Simulation summary

When Sr2RhZn4Ga3 [P-4m2] is calculated with r²SCAN, the width of hyperbolic range is 0.00 eV and the mean interband ε2 from 800 to 2500 nm is 40.
When ZrSi2 [I4/mmm] is calculated with r2SCAN+rVV10, the density of states within about 0.2 eV of the Fermi level is 0.692 states/eV per atom, the mean Fermi velocity is 5.294 10⁵ m/s and the energy relative to the Cmcm structure is 317.3 meV/atom.
When Ga7Al5 [C2/m] is calculated with r²SCAN (remark: metallic, and in good metals electrons carry most of the heat), the bulk over shear modulus is 7.75, the longitudinal sound speed is 3.96 km/s, the transverse sound speed is 1.32 km/s, the mean sound speed is 1.50 km/s, the Debye temperature is 174 K and the minimum lattice thermal conductivity is 0.56 W/(m K).
When In2Ga2Sn [C2/m] is calculated with r²SCAN, the permittivity at 633 nm (ε1) is -43 and the permittivity at 633 nm (ε2) is 25.
When the 193Ir Mössbauer spectrum of Ca3Ir8B6 [Fmmm] is calculated with r²SCAN, the mean isomer shift against Ir metal is 0.14 mm/s.
When CrPd4Ag [Pmmm] is calculated with r²SCAN, the nearest neighbours (Pd–Pd) is 2.68 Å, the nearest neighbours (Cr–Pd) is 2.72 Å and the nearest neighbours (Ag–Ag) is 2.80 Å.
When Ti5Mo3 [Pmm2] is calculated with r²SCAN, the volume is 16.4 Å³/atom.
When RuCo2AlC [P4/mmm] is calculated with PBEsol+DMFT, the largest lasting moment of a d shell in the paramagnet is 0.311 μB and the largest instantaneous moment of a d shell is 1.477 μB.